{"formula": "FePt6Zn5", "sg": "Immm", "xc": "r²SCAN", "energy above hull [meV/atom]": 12, "cohesive energy [eV/atom]": 4.41, "states at Fermi level [per eV per atom]": 0.26, "unenhanced Sommerfeld coefficient [mJ/(mol K²)]": 7.3, "density [g/cm³]": 15.19, "formation energy with spin-orbit coupling [eV/atom]": -0.543}
{"formula": "La2RhIn", "sg": "Cmcm, no. 63", "xc": "r²SCAN", "energy above hull [meV/atom]": 31, "cohesive energy [eV/atom]": 4.64, "states at Fermi level [per eV per atom]": 0.70, "unenhanced Sommerfeld coefficient [mJ/(mol K²)]": 6.56, "density [g/cm³]": 7.12}
{"formula": "ScAu4Al3", "sg": "R-3m, no. 166", "xc": "r²SCAN", "energy above hull [meV/atom]": 103, "cohesive energy [eV/atom]": 4.07, "states at Fermi level [per eV per atom]": 0.39, "unenhanced Sommerfeld coefficient [mJ/(mol K²)]": 7.28, "density [g/cm³]": 11.11, "formation energy with spin-orbit coupling [eV/atom]": -0.535}
{"formula": "Sc3RhGaAl2Sn2", "sg": "Amm2, no. 38", "xc": "r²SCAN", "energy above hull [meV/atom]": 51, "cohesive energy [eV/atom]": 4.52, "states at Fermi level [per eV per atom]": 0.30, "unenhanced Sommerfeld coefficient [mJ/(mol K²)]": 6.30, "density [g/cm³]": 5.70, "formation energy with spin-orbit coupling [eV/atom]": -0.740}
{"formula": "Ca3Pd2Ge7", "sg": "Cmmm, no. 65", "xc": "r²SCAN", "energy above hull [meV/atom]": 113, "cohesive energy [eV/atom]": 3.95, "states at Fermi level [per eV per atom]": 0.43, "unenhanced Sommerfeld coefficient [mJ/(mol K²)]": 12.2, "density [g/cm³]": 5.74}
{"formula": "TiPt4Zn3", "sg": "Pmma, no. 51", "xc": "r²SCAN", "energy above hull [meV/atom]": 12, "cohesive energy [eV/atom]": 4.74, "states at Fermi level [per eV per atom]": 0.28, "unenhanced Sommerfeld coefficient [mJ/(mol K²)]": 5.28, "density [g/cm³]": 14.66, "formation energy with spin-orbit coupling [eV/atom]": -0.730}
{"formula": "ScSn", "sg": "Pnma, no. 62", "xc": "r²SCAN", "energy above hull [meV/atom]": 67, "cohesive energy [eV/atom]": 4.27, "states at Fermi level [per eV per atom]": 0.50, "unenhanced Sommerfeld coefficient [mJ/(mol K²)]": 2.36, "density [g/cm³]": 5.72, "formation energy with spin-orbit coupling [eV/atom]": -0.630}
{"formula": "La3Cu6Ga5", "sg": "Immm, no. 71", "xc": "r²SCAN", "energy above hull [meV/atom]": 66, "cohesive energy [eV/atom]": 3.94, "states at Fermi level [per eV per atom]": 0.61, "unenhanced Sommerfeld coefficient [mJ/(mol K²)]": 20.3, "density [g/cm³]": 7.50}